Calculated properties

LaNi$_{2}$Al$_{2}$ (P4/nmm)
functional: r²SCAN
unit cell volume (10 atoms): 176.1 Å³

barium bismuth tantalate (Cmc2$_{1}$)
functional: r²SCAN
unit cell volume (56 atoms): 798.6 Å³
volume per atom: 14.26 Å³

BaTe (Pm-3m)
functional: PBEsol+D3(BJ)
unit cell volume (Z = 1): 69.51 Å³

Rb$_{2}$AuI (Cmcm)
functional: r²SCAN
unit cell volume: 696.2 Å³
number of formula units Z: 4